formula & symmetry & theory & result \\
\hline
Au-Zn-Al compound Au$_{3}$ZnAl & Cmcm & DFT-r2SCAN & unscreened intraband plasma energy 8.08 eV; plasmonic quality factor −ε$_{1}$/ε$_{2}$ at 633 nm 1.3; solar absorptance of an opaque sample 21 %; light transmittance τ$_{v}$ of a 10 nm layer 25 %; width of the hyperbolic region 0.00 eV; mean imaginary dielectric constant ε₂ due to interband transitions at wavelengths of 800 to 2500 nm 36 \\
Pd-Pt-Au compound PdPt$_{2}$Au$_{9}$ & P4/mmm & DFT-r2SCAN & unscreened intraband plasma energy 6.88 eV; lowest plasmon energy ħω_pl 23.71 eV; plasmonic quality factor −ε$_{1}$/ε$_{2}$ at 633 nm 0.50; solar absorptance of an opaque sample 34 %; light transmittance τ$_{v}$ of a 10 nm layer 31 %; width of the hyperbolic region 0.00 eV \\
Ba-Pd-Cu-Al compound BaPdCuAl$_{5}$ & Imm2 & DFT-r2SCAN & unscreened intraband plasma energy 4.95 eV; unscreened plasma energy (minimum over polarisation directions) 4.35 eV; lowest plasmon energy ħω_pl 12.70 eV; solar absorptance of an opaque sample 39 %; light transmittance τ$_{v}$ of a 10 nm layer 19 %; width of the hyperbolic region 0.00 eV \\
titanium carbide Ti$_{4}$C & R$\bar{3}$m & DFT-r2SCAN & unscreened intraband plasma energy 2.85 eV; lowest plasmon energy ħω_pl 16.65 eV; solar absorptance of an opaque sample 46 %; light transmittance τ$_{v}$ of a 10 nm layer 29 %; mean imaginary dielectric constant ε₂ due to interband transitions at wavelengths of 800 to 2500 nm 36 \\
Ba2PdAuAl6 & R-3m & DFT-r2SCAN & unscreened intraband plasma energy 3.13 eV; lowest plasmon energy ħω_pl 11.52 eV; solar absorptance of an opaque sample 44 %; light transmittance τ$_{v}$ of a 10 nm layer 20 %; width of the hyperbolic region 0.00 eV; mean imaginary dielectric constant ε₂ due to interband transitions at wavelengths of 800 to 2500 nm 27 \\
titanium platinum antimonide TiPt$_{6}$Sb & P4/mmm & DFT-r2SCAN & unscreened intraband plasma energy 2.78 eV; unscreened plasma energy (minimum over polarisation directions) 2.65 eV; lowest plasmon energy ħω_pl 12.98 eV; solar absorptance of an opaque sample 42 %; light transmittance τ$_{v}$ of a 10 nm layer 12 %; width of the hyperbolic region 0.00 eV \\
HfZr2Pt & Imm2 & DFT-r2SCAN & unscreened intraband plasma energy 4.04 eV; unscreened plasma energy (minimum over polarisation directions) 2.89 eV; lowest plasmon energy ħω_pl 13.41 eV; plasmonic quality factor −ε$_{1}$/ε$_{2}$ at 633 nm 0.28; solar absorptance of an opaque sample 36 %; light transmittance τ$_{v}$ of a 10 nm layer 23 % \\
Ta-Nb-Mo compound Ta$_{2}$Nb$_{3}$Mo$_{4}$ & P$\bar{3}$m1 & DFT-r2SCAN & unscreened intraband plasma energy 6.41 eV; unscreened plasma energy (minimum over polarisation directions) 6.07 eV; lowest plasmon energy ħω_pl 10.96 eV; plasmonic quality factor −ε$_{1}$/ε$_{2}$ at 633 nm 0.07; solar absorptance of an opaque sample 33 %; light transmittance τ$_{v}$ of a 10 nm layer 17 % \\
La-Cu-Ag compound La$_{8}$CuAg$_{2}$ & C2/m & DFT-r2SCAN & unscreened intraband plasma energy 2.38 eV; unscreened plasma energy (minimum over polarisation directions) 2.17 eV; lowest plasmon energy ħω_pl 10.93 eV; plasmonic quality factor −ε$_{1}$/ε$_{2}$ at 633 nm 0.63; solar absorptance of an opaque sample 32 %; light transmittance τ$_{v}$ of a 10 nm layer 24 % \\
Mg-Cu-Ga compound MgCu$_{2}$Ga$_{4}$ & C2/m & DFT-r2SCAN & unscreened intraband plasma energy 6.90 eV; unscreened plasma energy (minimum over polarisation directions) 6.01 eV; lowest plasmon energy ħω_pl 13.83 eV; plasmonic quality factor −ε$_{1}$/ε$_{2}$ at 633 nm 0.66; solar absorptance of an opaque sample 24 %; light transmittance τ$_{v}$ of a 10 nm layer 12 % \\
BiO$_{4}$Te & C2/c & DFT-r2SCAN & unscreened intraband plasma energy 2.46 eV; unscreened plasma energy (minimum over polarisation directions) 1.28 eV; lowest plasmon energy ħω_pl 1.59 eV; transparency window width above the plasmon energy 1.07 eV; solar absorptance of an opaque sample 73 %; light transmittance τ$_{v}$ of a 10 nm layer 83 % \\
Mg6Rh2Au & P-3m1 & DFT-r2SCAN & unscreened intraband plasma energy 5.28 eV; unscreened plasma energy (minimum over polarisation directions) 4.97 eV; lowest plasmon energy ħω_pl 12.25 eV; plasmonic quality factor −ε$_{1}$/ε$_{2}$ at 633 nm 0.22; solar absorptance of an opaque sample 34 %; light transmittance τ$_{v}$ of a 10 nm layer 29 % \\
Nb-Rh-Pt compound Nb$_{6}$RhPt$_{5}$ & Immm & DFT-r2SCAN & unscreened intraband plasma energy 6.31 eV; unscreened plasma energy (minimum over polarisation directions) 6.14 eV; lowest plasmon energy ħω_pl 13.40 eV; plasmonic quality factor −ε$_{1}$/ε$_{2}$ at 633 nm 0.21; solar absorptance of an opaque sample 36 %; light transmittance τ$_{v}$ of a 10 nm layer 14 % \\
Er-Zn compound ErZn$_{3}$ & Pnma & DFT-r2SCAN & unscreened intraband plasma energy 3.89 eV; unscreened plasma energy (minimum over polarisation directions) 3.24 eV; lowest plasmon energy ħω_pl 13.71 eV; plasmonic quality factor −ε$_{1}$/ε$_{2}$ at 633 nm 0.14; solar absorptance of an opaque sample 39 %; light transmittance τ$_{v}$ of a 10 nm layer 22 % \\
Ba2Ag7In & P-4m2 & DFT-r2SCAN & unscreened intraband plasma energy 4.24 eV; unscreened plasma energy (minimum over polarisation directions) 3.61 eV; lowest plasmon energy ħω_pl 7.74 eV; plasmonic quality factor −ε$_{1}$/ε$_{2}$ at 633 nm 0.93; solar absorptance of an opaque sample 30 %; light transmittance τ$_{v}$ of a 10 nm layer 36 % \\
Ti3AuIn2 & P4/mmm & DFT-r2SCAN & unscreened intraband plasma energy 3.45 eV; unscreened plasma energy (minimum over polarisation directions) 1.51 eV; lowest plasmon energy ħω_pl 13.05 eV; solar absorptance of an opaque sample 46 %; light transmittance τ$_{v}$ of a 10 nm layer 28 %; width of the hyperbolic region 0.00 eV \\
TbPdGe2 & Immm & DFT-r2SCAN & unscreened intraband plasma energy 3.76 eV; unscreened plasma energy (minimum over polarisation directions) 2.69 eV; lowest plasmon energy ħω_pl 15.67 eV; solar absorptance of an opaque sample 45 %; light transmittance τ$_{v}$ of a 10 nm layer 25 %; width of the hyperbolic region 0.00 eV \\
Zr3InCN & P-3m1 & DFT-r2SCAN & unscreened intraband plasma energy 2.79 eV; unscreened plasma energy (minimum over polarisation directions) 1.50 eV; lowest plasmon energy ħω_pl 14.54 eV; solar absorptance of an opaque sample 45 %; light transmittance τ$_{v}$ of a 10 nm layer 24 %; width of the hyperbolic region 0.00 eV \\
barium zinc germanide Ba$_{2}$ZnGe$_{3}$ & Fmmm & DFT-r2SCAN & unscreened intraband plasma energy 2.97 eV; unscreened plasma energy (minimum over polarisation directions) 1.33 eV; lowest plasmon energy ħω_pl 11.12 eV; solar absorptance of an opaque sample 57 %; light transmittance τ$_{v}$ of a 10 nm layer 30 %; width of the hyperbolic region 0.00 eV \\
magnesium ruthenium iridium phosphide Mg$_{2}$RuIrP$_{2}$ & Ibam & DFT-r2SCAN & unscreened intraband plasma energy 3.11 eV; unscreened plasma energy (minimum over polarisation directions) 2.56 eV; lowest plasmon energy ħω_pl 20.77 eV; solar absorptance of an opaque sample 55 %; light transmittance τ$_{v}$ of a 10 nm layer 42 %; width of the hyperbolic region 0.00 eV \\
Ag-Au-Ga compound AgAu$_{5}$Ga$_{2}$ & Immm & DFT-r2SCAN & unscreened intraband plasma energy 6.98 eV; unscreened plasma energy (minimum over polarisation directions) 6.19 eV; lowest plasmon energy ħω_pl 11.10 eV; plasmonic quality factor −ε$_{1}$/ε$_{2}$ at 633 nm 1.3; solar absorptance of an opaque sample 25 %; light transmittance τ$_{v}$ of a 10 nm layer 30 % \\
KThPt2Sb2 & P-3m1 & r2SCAN+rVV10 & unscreened intraband plasma energy 3.21 eV; unscreened plasma energy (minimum over polarisation directions) 0.46 eV; lowest plasmon energy ħω_pl 12.57 eV; plasmonic quality factor −ε$_{1}$/ε$_{2}$ at 633 nm 0.16; solar absorptance of an opaque sample 56 %; light transmittance τ$_{v}$ of a 10 nm layer 53 % \\
CaNiPN & P4/nmm & DFT-r2SCAN & unscreened intraband plasma energy 3.63 eV; unscreened plasma energy (minimum over polarisation directions) 1.76 eV; lowest plasmon energy ħω_pl 1.74 eV; transparency window width above the plasmon energy 0.00 eV; solar absorptance of an opaque sample 60 %; light transmittance τ$_{v}$ of a 10 nm layer 69 % \\
Ti-Rh-Au compound Ti$_{2}$Rh$_{2}$Au & P4/mbm & DFT-r2SCAN & unscreened intraband plasma energy 3.86 eV; unscreened plasma energy (minimum over polarisation directions) 3.70 eV; lowest plasmon energy ħω_pl 11.02 eV; solar absorptance of an opaque sample 43 %; light transmittance τ$_{v}$ of a 10 nm layer 19 %; width of the hyperbolic region 0.00 eV \\
Ca-Ni compound Ca$_{2}$Ni$_{3}$ & Cmce & DFT-r2SCAN & unscreened intraband plasma energy 2.83 eV; unscreened plasma energy (minimum over polarisation directions) 2.00 eV; lowest plasmon energy ħω_pl 8.41 eV; plasmonic quality factor −ε$_{1}$/ε$_{2}$ at 633 nm 0.06; solar absorptance of an opaque sample 44 %; light transmittance τ$_{v}$ of a 10 nm layer 27 % \\
La3SnO & Cmmm & r2SCAN+rVV10 & unscreened intraband plasma energy 2.92 eV; unscreened plasma energy (minimum over polarisation directions) 2.45 eV; lowest plasmon energy ħω_pl 8.85 eV; plasmonic quality factor −ε$_{1}$/ε$_{2}$ at 633 nm 0.04; solar absorptance of an opaque sample 45 %; light transmittance τ$_{v}$ of a 10 nm layer 31 % \\
zirconium tin sulfide ZrSnS$_{2}$ & P6$_{3}$/mmc & DFT-r2SCAN & unscreened intraband plasma energy 4.05 eV; unscreened plasma energy (minimum over polarisation directions) 2.27 eV; lowest plasmon energy ħω_pl 18.48 eV; solar absorptance of an opaque sample 53 %; light transmittance τ$_{v}$ of a 10 nm layer 50 %; width of the hyperbolic region 0.00 eV \\
titanium tantalum germanide Ti$_{3}$Ta$_{3}$Ge$_{4}$ & Amm2 & DFT-r2SCAN & unscreened intraband plasma energy 2.91 eV; unscreened plasma energy (minimum over polarisation directions) 2.75 eV; lowest plasmon energy ħω_pl 19.69 eV; solar absorptance of an opaque sample 45 %; light transmittance τ$_{v}$ of a 10 nm layer 25 %; width of the hyperbolic region 0.00 eV \\
CaCr2P2 & I4/mmm & DFT-r2SCAN & unscreened intraband plasma energy 3.36 eV; unscreened plasma energy (minimum over polarisation directions) 1.96 eV; lowest plasmon energy ħω_pl 18.08 eV; solar absorptance of an opaque sample 55 %; light transmittance τ$_{v}$ of a 10 nm layer 36 %; width of the hyperbolic region 0.00 eV \\
Sr-Zn-In-Ga compound Sr$_{2}$ZnIn$_{4}$Ga$_{3}$ & P$\bar{4}$m2 & DFT-r2SCAN & unscreened intraband plasma energy 4.54 eV; unscreened plasma energy (minimum over polarisation directions) 2.37 eV; lowest plasmon energy ħω_pl 11.68 eV; plasmonic quality factor −ε$_{1}$/ε$_{2}$ at 633 nm 0.03; solar absorptance of an opaque sample 38 %; light transmittance τ$_{v}$ of a 10 nm layer 16 % \\
Ti-Co compound TiCo$_{2}$ & P6$_{3}$/mmc & DFT-r2SCAN & unscreened intraband plasma energy 3.19 eV; unscreened plasma energy (minimum over polarisation directions) 3.00 eV; lowest plasmon energy ħω_pl 9.76 eV; plasmonic quality factor −ε$_{1}$/ε$_{2}$ at 633 nm 0.08; solar absorptance of an opaque sample 36 %; light transmittance τ$_{v}$ of a 10 nm layer 18 % \\
Y3Bi2Te & P-3m1 & r2SCAN+rVV10 & unscreened intraband plasma energy 3.69 eV; unscreened plasma energy (minimum over polarisation directions) 3.41 eV; lowest plasmon energy ħω_pl 15.25 eV; solar absorptance of an opaque sample 61 %; light transmittance τ$_{v}$ of a 10 nm layer 36 %; width of the hyperbolic region 0.00 eV \\